Calculated properties

r2SCAN+rVV10 gives tetragonal thallium indium diselenide a B_0 of 32 GPa.

r²SCAN predicts that ZrSi2O6 (space group C2/c, #15) has a C46 of -7.3 GPa.

HSE predicts that Zr2Hf5N2 (space group C2/m, #12) has an electronic density of states near the Fermi level (within about 0.2 eV) of 0.636 states/eV per atom.

HSE predicts that yttrium oxytungstate (space group Pbcn, #60) has a computed bandgap of 3.80 eV.

r²SCAN predicts that Ca12PdZn6 (space group Im-3) has a reflectance at 450 nm of 65 %, a reflectance at 550 nm of 68 %, a reflectance at 633 nm of 72 % and a reflectance at 650 nm of 73 %.

r²SCAN predicts that OsK2CsO4 (space group I-4m2, #119) has a ⟨q_Bader⟩(Cs) of 0.84 e, a ⟨q_Bader⟩(K) of 0.86 e, a ⟨q_Bader⟩(Os) of 1.83 e and a ⟨q_Bader⟩(O) of -1.10 e.

DD-RSH-CAM predicts that a S vacancy in ScBiS3 (space group P21/m, #11) (site 2e at 0.73 0.25 0.97) (remark: further charges may be stable) has a charge-state transition level (2+/0) referenced to the VBM of 0.93 eV and a charge-state transition level (2+/0) under the CBM of 1.08 eV.

GGA-PBEsol gives neutral interstitial H in ordered In0.2Ga0.8N (space group Imm2, #44) (30-atom cell) a computed maximum bandgap in the neighbourhood of the Fermi energy of 0.849 eV and a computed electronic gap between occupied and empty levels of 0.000 eV. As measured, In0.2Ga0.8N (alloy, P63mc) has a band gap of 2.4 eV (film, 298 K, n-type, corrected for Fermi energy using interpolated electron mass, resonant Raman scattering).

r2SCAN+U+rVV10 gives ScMnCsCl6 (space group P312, #149) an electron effective mass of 19.00 m_e.

r2SCAN+U gives CrIn2F6 (space group P-1, #2) (at 300 K) a force from third-order IFCs as % of that from second-order IFCs at classical thermal displacements of 22, a Γ_4ph as a percentage of Γ_total for heat-carrying phonons of 14 and a percentage of κ_lat carried by phonon coherences of 23.

r²SCAN predicts that Pd8CuIn2 (space group C2/m) has an E_f of -0.33 eV/atom.

HSE predicts that RbRhTe2 (space group R-3m) (on the lattice of KRhTe2) has a lowest Γ-point phonon frequency excluding acoustic modes (imaginary reported as negative) of 70.89 cm-1.

optPBE-vdW gives nitrogen dioxide (space group P-1, #2) (at 8 GPa) a lowest Γ-point phonon frequency excluding acoustic modes (imaginary reported as negative) of 131.9 cm-1.

r2SCAN+rVV10 gives amorphous Nb61La17Ti12Si10 oxide (remark: a learned potential made the glass) an isochoric specific heat capacity from harmonic phonons at 500 K of 0.567 J/g·K and an isochoric specific heat capacity from harmonic phonons at 600 K of 0.589 J/g·K.

r²SCAN predicts that GaPtNb (space group P63/mmc, #194) has a perceptual lightness L* of 79, a CIELAB a* (+ red, − green) of 1, a b* value of 1 and a CIELAB chroma C* of 2.

r2SCAN+rVV10 gives MnHoPS (space group Pnma, #62) a mass density of 5.43 g/cc and a formation energy with respect to competing phases of 74 meV per atom.